Simulation summary

When Pd2PtAg [Cmmm, #65] is calculated with PBEsol + spin-orbit coupling, the ω_p is 5.7 eV, the rms Fermi velocity √⟨v_F²⟩ is 0.43 ×10⁶ m/s, the electronic density of states N(E_F) for both spin directions is 1.00 per eV per atom, the electron–phonon coupling constant λ is 0.25, the transport electron-phonon coupling constant is 0.27 and the phonon energy at 50% of the integrated transport EPC strength λ_tr is 14 meV.